Computed values

According to r2SCAN meta-GGA, the Ca-Ru-Ir-Ga compound Ca₂RuIr₃Ga₄ [P4̄m2, No. 115] has a Bader partial charge averaged over Ca sites of 1.45 e, a Bader partial charge averaged over Ru sites of -0.58 e, a Bader partial charge averaged over Ir sites of -1.35 e and a Bader partial charge averaged over Ga sites of 0.43 e.